DFT results

Q: What does r2SCAN give for Mg6CuSi (Amm2, No. 38)?
A: The hull distance is 124 meV/atom, the cohesive energy is 2.34 eV per atom, the DOS at E_F is 0.35 per eV per atom, the bare linear specific-heat coefficient γ_b is 6.64 mJ/(mol K²) and the density is 2.53 g/cm^3.

Task: estimate the r2SCAN result for YMn3Al9 (C2/m, No. 12).
Answer: hull distance 0.0 meV/atom, cohesive energy 3.88 eV per atom, DOS at E_F 0.40 per eV per atom, bare linear specific-heat coefficient γ_b 12.3 mJ/(mol K²) and density 4.03 g/cm^3

Q: What does r²SCAN+U give for Mg2Ni2Ta2O9 (P-3c1)?
A: The entropy of lattice vibrations at 50 K is 12 J/(mol K), the entropy of lattice vibrations at 100 K is 54 J/(mol K), the entropy of lattice vibrations at 200 K is 164 J/(mol K), the entropy of lattice vibrations at 298 K is 264 J/(mol K), the entropy of lattice vibrations at 600 K is 486 J/(mol K) and the entropy of lattice vibrations at 1000 K is 668 J/(mol K).

Task: estimate the PBEsol+DMFT result for HfZrMn4 (F-43m, No. 216) (uniaxial strain ε = -1% along [110]).
Answer: linear specific heat coefficient γ 51.948 mJ/(mol K²)

Task: estimate the r2SCAN result for V3Ru2Ga2 (R-3m).
Answer: hull distance 16 meV/atom, cohesive energy 5.04 eV per atom, DOS at E_F 0.28 per eV per atom, bare linear specific-heat coefficient γ_b 4.55 mJ/(mol K²) and density 8.66 g/cm^3

Task: estimate the r2SCAN result for TiSiSb (P4/nmm, No. 129).
Answer: hull distance 51 meV/atom, cohesive energy 4.44 eV per atom, DOS at E_F 0.42 per eV per atom, bare linear specific-heat coefficient γ_b 3.00 mJ/(mol K²), density 6.10 g/cm^3 and ΔE_f with SOC -0.478 eV per atom

Q: What does r2SCAN give for Cu2HgSnSeS3 (Cm, No. 8)?
A: The entropy of lattice vibrations at 50 K is 52.0 J/(mol K), the entropy of lattice vibrations at 100 K is 120.0 J/(mol K), the entropy of lattice vibrations at 200 K is 225.6 J/(mol K), the entropy of lattice vibrations at 298 K is 297.6 J/(mol K), the entropy of lattice vibrations at 600 K is 432.0 J/(mol K) and the entropy of lattice vibrations at 1000 K is 532.8 J/(mol K).

Q: What does PBEsol+DMFT give for ZrNiSb (Cmcm, No. 63)?
A: The linear specific heat coefficient γ is 5.382 mJ/(mol K²).

Q: What does r2SCAN give for PtSn2 with Fe on 1 of 7 Pt sites and In on 3 of 14 Sn sites?
A: The volumetric change from elements to compound is -3.94 %, the enthalpy of formation from the elements is -0.468 eV/atom and the energy above the convex hull of competing phases is -0.00073 eV/atom.

Q: What does r²SCAN+U give for Sr3Cu2RuO9 (P-3m1, No. 164)?
A: The hull distance is 63 meV/atom, the DOS at E_F is 0.41 per eV per atom, the bare linear specific-heat coefficient γ_b is 14.4 mJ/(mol K²) and the density is 6.00 g/cm^3.

Q: What does r2SCAN give for BaSrGa4O8 (Imm2, No. 44)?
A: The constant-volume heat capacity at 50 K is 62 J/(mol K), the constant-volume heat capacity at 100 K is 134 J/(mol K), the constant-volume heat capacity at 200 K is 223 J/(mol K), the constant-volume heat capacity at 298 K is 270 J/(mol K), the constant-volume heat capacity at 600 K is 323 J/(mol K) and the constant-volume heat capacity at 1000 K is 339 J/(mol K).

Q: What does PBEsol+DMFT give for VCrP (P-31m, No. 162)?
A: The linear specific heat coefficient γ is 5.250 mJ/(mol K²).

Q: What does r2SCAN give for nickel monogermanide (NiGe) (P4/nmm, No. 129)?
A: The hull distance is 122 meV/atom, the cohesive energy is 4.41 eV per atom, the DOS at E_F is 0.29 per eV per atom, the bare linear specific-heat coefficient γ_b is 1.36 mJ/(mol K²) and the density is 8.41 g/cm^3.

Q: What does r2SCAN give for LaCu2In2 (C2/m, No. 12)?
A: The hull distance is 25 meV/atom, the cohesive energy is 3.68 eV per atom, the DOS at E_F is 0.52 per eV per atom, the bare linear specific-heat coefficient γ_b is 6.10 mJ/(mol K²) and the density is 7.61 g/cm^3.

Q: What does r2SCAN give for CuGeP2 (I-42d, No. 122)?
A: The hull distance is 60 meV/atom, the cohesive energy is 3.72 eV per atom, the DOS at E_F is 0.55 per eV per atom, the bare linear specific-heat coefficient γ_b is 5.16 mJ/(mol K²) and the density is 4.43 g/cm^3.

Q: What does r2SCAN give for Y2CS (R-3m, No. 166)?
A: The entropy of lattice vibrations at 50 K is 5.2 J/(mol K), the entropy of lattice vibrations at 100 K is 25.2 J/(mol K), the entropy of lattice vibrations at 200 K is 67.6 J/(mol K), the entropy of lattice vibrations at 298 K is 100.4 J/(mol K), the entropy of lattice vibrations at 600 K is 165.6 J/(mol K) and the entropy of lattice vibrations at 1000 K is 215.2 J/(mol K).

Q: What does r²SCAN+rVV10 give for Bi3InS6 (R3m, No. 160)?
A: The constant-volume heat capacity at 50 K is 91 J/(mol K), the constant-volume heat capacity at 100 K is 165 J/(mol K), the constant-volume heat capacity at 200 K is 220 J/(mol K), the constant-volume heat capacity at 298 K is 235 J/(mol K), the constant-volume heat capacity at 600 K is 246 J/(mol K) and the constant-volume heat capacity at 1000 K is 248 J/(mol K).

Task: estimate the r²SCAN+rVV10 result for BaCuBi3 (Pmn21).
Answer: hull distance 131 meV/atom, cohesive energy 3.16 eV per atom, DOS at E_F 0.49 per eV per atom, bare linear specific-heat coefficient γ_b 5.75 mJ/(mol K²), density 9.09 g/cm^3 and ΔE_f with SOC -0.365 eV per atom

Q: What does r2SCAN give for Mg6In2Ga (P-62m)?
A: The hull distance is 0.0 meV/atom, the cohesive energy is 2.14 eV per atom, the DOS at E_F is 0.30 per eV per atom, the bare linear specific-heat coefficient γ_b is 6.30 mJ/(mol K²) and the density is 3.78 g/cm^3.

Task: estimate the PET-MAD, harmonic, at constant volume, on a structure that the potential relaxed and DFT didn't result for Ba3Zn3N4 (C2, No. 5).
Answer: harmonic phonon heat capacity at 298 K calculated with a machine-learned potential 214 J/(mol K)

Q: What does PBEsol+DMFT give for MnW3B8 (Pm, No. 6)?
A: The linear specific heat coefficient γ is 18.74 mJ/(mol K²).

Task: estimate the r2SCAN result for Ta4WMo3 (Pmmm, No. 47).
Answer: hull distance 7 meV/atom, cohesive energy 7.26 eV per atom, DOS at E_F 0.67 per eV per atom, bare linear specific-heat coefficient γ_b 12.72 mJ/(mol K²), density 14.88 g/cm^3 and ΔE_f with SOC -0.176 eV per atom

Task: estimate the r2SCAN result for Rh4Zn3As (P4/mmm).
Answer: hull distance 33 meV/atom, cohesive energy 4.11 eV per atom, DOS at E_F 0.25 per eV per atom, bare linear specific-heat coefficient γ_b 4.80 mJ/(mol K²) and density 10.56 g/cm^3

Task: estimate the r²SCAN+rVV10 result for La5In2Te2 (Cmce, No. 64).
Answer: hull distance 16 meV/atom, cohesive energy 4.62 eV per atom, DOS at E_F 0.72 per eV per atom, bare linear specific-heat coefficient γ_b 15.30 mJ/(mol K²), density 6.56 g/cm^3 and ΔE_f with SOC -1.123 eV per atom